DFT results

Compound  Symmetry  Functional  Result
Nb2CrB2  P4/mbm  r2SCAN  net moment 0.03 μB per atom
Bi2VAsO8  I-4  CHGNet 0.3.0 (machine-learned potential)  lowest optical phonon at the zone centre (negative if imaginary) -50.87 cm⁻¹